Simulation summary

Ti12MoSn3 (Pmmm, no. 47); DFT (r2SCAN); hull distance 27 meV/atom; cohesive energy 4.72 eV per atom; total DOS at the Fermi energy 0.72 per eV per atom; bare electronic specific heat coefficient γ 27.2 mJ/(mol K²); D_calc 6.01 g/cm3; formation energy with SOC -0.248 eV per atom
HfPd3Zn2 (P-3m1, no. 164); DFT (r2SCAN); hull distance 31 meV/atom; cohesive energy 4.24 eV per atom; total DOS at the Fermi energy 0.46 per eV per atom; bare electronic specific heat coefficient γ 6.42 mJ/(mol K²); D_calc 11.33 g/cm3; formation energy with SOC -0.634 eV per atom
Rb4NaPu3O8 (R-3m, no. 166); DFT (r2SCAN); hull distance 0.0 meV/atom; cohesive energy 4.84 eV per atom; total DOS at the Fermi energy 0.55 per eV per atom; bare electronic specific heat coefficient γ 20.8 mJ/(mol K²); D_calc 7.15 g/cm3; formation energy with SOC -2.570 eV per atom
YPd4Ge12 (Im-3, no. 204); DFT (r2SCAN); hull distance 149 meV/atom; cohesive energy 4.14 eV per atom; total DOS at the Fermi energy 0.53 per eV per atom; bare electronic specific heat coefficient γ 21.2 mJ/(mol K²); D_calc 7.18 g/cm3
TaV2Ga2 (P4/mbm, no. 127); DFT (r2SCAN); hull distance 68 meV/atom; cohesive energy 4.84 eV per atom; total DOS at the Fermi energy 0.39 per eV per atom; bare electronic specific heat coefficient γ 4.55 mJ/(mol K²); D_calc 9.44 g/cm3; formation energy with SOC -0.249 eV per atom
Ba2FeIr3O12 (R-3m, no. 166); DFT (r2SCAN); hull distance 37 meV/atom; cohesive energy 5.04 eV per atom; total DOS at the Fermi energy 0.23 per eV per atom; bare electronic specific heat coefficient γ 9.7 mJ/(mol K²); D_calc 7.58 g/cm3; formation energy with SOC -1.489 eV per atom
ScTiPt2Cu2Al2 (P-4m2, no. 115); DFT (r2SCAN); hull distance 29 meV/atom; cohesive energy 5.20 eV per atom; total DOS at the Fermi energy 0.49 per eV per atom; bare electronic specific heat coefficient γ 9.20 mJ/(mol K²); D_calc 9.29 g/cm3; formation energy with SOC -0.812 eV per atom
Zr5Mn (C2/m, no. 12); DFT (r2SCAN); hull distance 119 meV/atom; cohesive energy 5.20 eV per atom; total DOS at the Fermi energy 1.32 per eV per atom; bare electronic specific heat coefficient γ 18.72 mJ/(mol K²); D_calc 6.52 g/cm3
Sc2CuGa3 (Pmm2, no. 25); DFT (r2SCAN); hull distance 31 meV/atom; cohesive energy 4.01 eV per atom; total DOS at the Fermi energy 0.58 per eV per atom; bare electronic specific heat coefficient γ 8.16 mJ/(mol K²); D_calc 5.90 g/cm3
LaMgFe2Al7 (Pbam, no. 55); DFT (r2SCAN); hull distance 10 meV/atom; cohesive energy 3.96 eV per atom; total DOS at the Fermi energy 0.40 per eV per atom; bare electronic specific heat coefficient γ 10.3 mJ/(mol K²); D_calc 4.07 g/cm3
m-tantalum trisulphide (TaS3); r2SCAN+rVV10; hull distance 0.0 meV/atom; cohesive energy 5.36 eV per atom; total DOS at the Fermi energy 0.10 per eV per atom; bare electronic specific heat coefficient γ 0.92 mJ/(mol K²); D_calc 6.14 g/cm3; formation energy with SOC -0.959 eV per atom; vs experiment: density = 6.2 g/cm³ (monoclinic, X-ray diffraction)
TiAgZn4 (P6/mmm, no. 191); DFT (r2SCAN); hull distance 44 meV/atom; cohesive energy 2.37 eV per atom; total DOS at the Fermi energy 0.47 per eV per atom; bare electronic specific heat coefficient γ 6.60 mJ/(mol K²); D_calc 7.63 g/cm3
ScIr3Si7 (R-3c, no. 167); DFT (r2SCAN); hull distance 0.0 meV/atom; cohesive energy 5.99 eV per atom; total DOS at the Fermi energy 0.04 per eV per atom; bare electronic specific heat coefficient γ 1.0 mJ/(mol K²); D_calc 8.36 g/cm3; formation energy with SOC -0.706 eV per atom; vs experiment: density = 8.403 g/cm³ (from lattice constants, X-ray diffraction)
Sr2Ga3Al4Ge (P-4m2, no. 115); DFT (r2SCAN); hull distance 62 meV/atom; cohesive energy 3.42 eV per atom; total DOS at the Fermi energy 0.21 per eV per atom; bare electronic specific heat coefficient γ 4.9 mJ/(mol K²); D_calc 4.39 g/cm3
SrAg4Bi (F-43m); DFT (r2SCAN); hull distance 111 meV/atom; cohesive energy 2.84 eV per atom; total DOS at the Fermi energy 0.30 per eV per atom; bare electronic specific heat coefficient γ 4.32 mJ/(mol K²); D_calc 8.98 g/cm3; formation energy with SOC -0.245 eV per atom
Rh4AuGa3 (P4/mmm, no. 123); DFT (r2SCAN); hull distance 50 meV/atom; cohesive energy 4.72 eV per atom; total DOS at the Fermi energy 0.42 per eV per atom; bare electronic specific heat coefficient γ 7.92 mJ/(mol K²); D_calc 11.99 g/cm3; formation energy with SOC -0.507 eV per atom
HfTi5Ga6 (Immm, no. 71); DFT (r2SCAN); hull distance 36 meV/atom; cohesive energy 4.41 eV per atom; total DOS at the Fermi energy 0.62 per eV per atom; bare electronic specific heat coefficient γ 17.5 mJ/(mol K²); D_calc 7.28 g/cm3; formation energy with SOC -0.505 eV per atom
Ni2Pt2Cu (Immm, no. 71); DFT (r2SCAN); hull distance 94 meV/atom; cohesive energy 4.95 eV per atom; total DOS at the Fermi energy 0.75 per eV per atom; bare electronic specific heat coefficient γ 8.80 mJ/(mol K²); D_calc 14.66 g/cm3; formation energy with SOC -0.037 eV per atom
SrAg6Zn2 (P4/mmm, no. 123); DFT (r2SCAN); hull distance 46 meV/atom; cohesive energy 2.55 eV per atom; total DOS at the Fermi energy 0.34 per eV per atom; bare electronic specific heat coefficient γ 7.29 mJ/(mol K²); D_calc 8.23 g/cm3
Zr2Ni3Zn (P63/mmc); DFT (r2SCAN); hull distance 63 meV/atom; cohesive energy 4.85 eV per atom; total DOS at the Fermi energy 1.09 per eV per atom; bare electronic specific heat coefficient γ 15.42 mJ/(mol K²); D_calc 8.21 g/cm3
ZrNiGe (P6_3mc, no. 186); DFT (r2SCAN); hull distance 31 meV/atom; cohesive energy 5.57 eV per atom; total DOS at the Fermi energy 0.20 per eV per atom; bare electronic specific heat coefficient γ 1.41 mJ/(mol K²); D_calc 7.76 g/cm3
Y3Cu5Al6 (Pmmn); DFT (r2SCAN); hull distance 43 meV/atom; cohesive energy 4.26 eV per atom; total DOS at the Fermi energy 0.36 per eV per atom; bare electronic specific heat coefficient γ 11.8 mJ/(mol K²); D_calc 5.18 g/cm3
SrPd2Al (R-3m, no. 166); DFT (r2SCAN); hull distance 26 meV/atom; cohesive energy 4.17 eV per atom; total DOS at the Fermi energy 0.41 per eV per atom; bare electronic specific heat coefficient γ 3.84 mJ/(mol K²); D_calc 6.15 g/cm3
AgAu6Sn (Amm2, no. 38); DFT (r2SCAN); hull distance 53 meV/atom; cohesive energy 3.34 eV per atom; total DOS at the Fermi energy 0.31 per eV per atom; bare electronic specific heat coefficient γ 5.76 mJ/(mol K²); D_calc 16.09 g/cm3; formation energy with SOC -0.004 eV per atom
YAgAu2 (Fm-3m); DFT (r2SCAN); hull distance 55 meV/atom; cohesive energy 4.09 eV per atom; total DOS at the Fermi energy 0.49 per eV per atom; bare electronic specific heat coefficient γ 4.60 mJ/(mol K²); D_calc 12.13 g/cm3; formation energy with SOC -0.635 eV per atom
ZnGa (C2/m, no. 12); DFT (r2SCAN); hull distance 67 meV/atom; cohesive energy 2.09 eV per atom; total DOS at the Fermi energy 0.27 per eV per atom; bare electronic specific heat coefficient γ 1.26 mJ/(mol K²); D_calc 6.87 g/cm3
PdGaSn (F-43m); DFT (r2SCAN); hull distance 48 meV/atom; cohesive energy 3.79 eV per atom; total DOS at the Fermi energy 0.33 per eV per atom; bare electronic specific heat coefficient γ 2.31 mJ/(mol K²); D_calc 8.19 g/cm3; formation energy with SOC -0.386 eV per atom
CaAu8Zn4 (I4/mmm, no. 139); DFT (r2SCAN); hull distance 0.0 meV/atom; cohesive energy 3.08 eV per atom; total DOS at the Fermi energy 0.27 per eV per atom; bare electronic specific heat coefficient γ 8.3 mJ/(mol K²); D_calc 13.74 g/cm3; formation energy with SOC -0.366 eV per atom
MoMn4Ru (F-43m, no. 216); DFT (r2SCAN); hull distance 235 meV/atom; cohesive energy 4.01 eV per atom; total DOS at the Fermi energy 0.98 per eV per atom; bare electronic specific heat coefficient γ 13.92 mJ/(mol K²); D_calc 8.71 g/cm3
CaLa4Bi5 (Immm, no. 71); r2SCAN+rVV10; hull distance 47 meV/atom; cohesive energy 4.37 eV per atom; total DOS at the Fermi energy 0.45 per eV per atom; bare electronic specific heat coefficient γ 10.5 mJ/(mol K²); D_calc 7.57 g/cm3; formation energy with SOC -1.201 eV per atom
YbY2Te3 (P-3m1, no. 164); r2SCAN+rVV10; hull distance 11 meV/atom; cohesive energy 4.73 eV per atom; total DOS at the Fermi energy 0.45 per eV per atom; bare electronic specific heat coefficient γ 6.30 mJ/(mol K²); D_calc 6.96 g/cm3; formation energy with SOC -1.634 eV per atom
HfMoAs (P-62m, no. 189); DFT (r2SCAN); hull distance 27 meV/atom; cohesive energy 5.69 eV per atom; total DOS at the Fermi energy 0.34 per eV per atom; bare electronic specific heat coefficient γ 2.40 mJ/(mol K²); D_calc 11.51 g/cm3; formation energy with SOC -0.741 eV per atom